crystal & space group & functional & occupation n_3d per Zn atom & centre of gravity of the occupied Zn 3d states with respect to the top of the valence band [eV] & occupation n_5s per In atom & centre of gravity of the occupied In 5s states with respect to the top of the valence band [eV] & occupation n_5p per In atom & centre of gravity of the occupied In 5p states with respect to the top of the valence band [eV] \\
\hline
Ga1 In1 O5 Zn2 & Cm, No. 8 & DFT (r2SCAN) & 9.9 & -4.56 & 0.6 & -5.48 & 0.7 & -3.83 \\